Computed values

glassy Sn15.1In8.5Zn8.5Al6.6O61.3 by r2SCAN+rVV10 (remark: a learned potential made the glass; this method failed its lab check; its conductivities tend to be low) → Allen-Feldman thermal conductivity at 300 K 0.775 W/(m K), thermal diffusivity at 300 K 0.311 mm²/s
GaW3C2 in P6_3/mmc by GAM → energy of formation 0.45 eV per atom